Calculated properties

## yttrium palladium germanide Y2PdGe (space group Amm2)
GGA-PBEsol results
formation energy: -0.93 eV/atom

## LiPoO2Br (space group P21/m)
PET-MAD-S 1.6 (machine-learned potential) results
average volume per atom: 18.7 Å³/atom

## indium aluminum arsenide In7AlAs8 (space group F-43m), Sn on the In site (SnIn), Wyckoff position 4a (0, 0, 0)
DD-RSH-CAM results
remark: further charges may be stable
(+1/0) defect level above the top of the valence band: 0.78 eV
(+1/0) defect level below the bottom of the conduction band: 0.00 eV

## yttrium iron cobalt boride YFeCo3B (space group P6/mmm)
r2SCAN meta-GGA results
logarithmic volume derivative of the magnetic moment: 0.91
inverse volume compressibility: 161 GPa

## Sc-Ag-Zn compound Sc3Ag2Zn4 (space group C2/m)
r2SCAN meta-GGA results
shear modulus G: 44.0 GPa
Young's modulus E: 113 GPa
negative ratio of transverse to axial strain: 0.28
density ρ: 6.35 g/cm³
inverse volume compressibility: 83.3 GPa
A^U: 0.46

## Zr-Ni-Al compound ZrNi6Al (space group P4/mmm), at a pressure of 8 GPa
HSE06 hybrid DFT results
lowest q = 0 optical phonon frequency ν_opt (minus sign if imaginary): 150.1 cm-1

## Ca-Ga-Al compound Ca3Ga4Al4 (space group Immm)
r2SCAN meta-GGA results
average volume per atom: 20.7 Å³/atom

## chalcopyrite AgAlS2 (space group I-42d)
HSE06 hybrid DFT results
computed energy band gap: 3.14 eV
experiment: band gap = 3.13 eV (chalcopyrite)

## iron platinum germanide Fe2PtGe (space group P4/mmm)
r2SCAN with spin–orbit coupling results
local orbital moment on Pt for spin quantisation along the c axis: -0.001 Bohr magnetons
orbital magnetic moment of platinum with spins along the a axis: 0.040 Bohr magnetons

## barium zinc germanide Ba2ZnGe (space group Fm-3m)
r2SCAN meta-GGA results
lowest q = 0 optical phonon frequency ν_opt (minus sign if imaginary): 65.41 cm-1

## Au2BaSiS4 (space group I222)
r2SCAN with spin–orbit coupling results
carrier concentration n = p in the undoped material at 600 K: 3.9e+14 cm^-3
carrier concentration n = p in the undoped material at 900 K: 2.9e+16 cm^-3

## Zr-Ag-Tl-Sn compound Zr2Ag2Tl3Sn (space group Fmmm)
GGA-PBEsol results
electronic density of states near the Fermi level (within about 0.2 eV): 0.405 states/eV per atom
Hill shear modulus: 41.44 GPa
modulus of elasticity (Hill average): 108.7 GPa
Poisson's ratio νH in the Hill approximation: 0.312
longitudinal wave speed cL in a polycrystal: 3.682 km/s
polycrystalline shear wave velocity: 1.926 km/s

## double perovskite MoNiBa2O6 (space group Fm-3m)
PBEsol+U results
highest polar LO phonon frequency: 705 cm-1

## strontium palladium hafnium oxide Sr2PdHfO6 (space group P21/c)
HSE06 hybrid DFT results
computed min. direct gap: 3.07 eV
computed band-gap energy (incl. SOC): 3.03 eV
computed smallest direct gap including spin–orbit coupling (SOC): 3.05 eV

## NbPd2 (space group Immm)
r2SCAN meta-GGA results
average frequency weighted by the Nb partial VDOS: 163 cm-1
average frequency weighted by the Pd partial VDOS: 146 cm-1

## Zr-Rh-Pd compound Zr4RhPd (space group Cmmm)
r2SCAN meta-GGA results
Drude plasma energy ħΩ_p: 4.15 eV
square root of the mean-square Fermi velocity: 4.51 ×10⁵ m/s
product of resistivity and mean free path: 13.9 ×10⁻¹⁶ Ω m²
minimum plasma energy ħω_p: 4.01 eV
maximum plasma energy ħω_p: 4.24 eV
ρλ product along the best axis: 12.6 ×10⁻¹⁶ Ω m²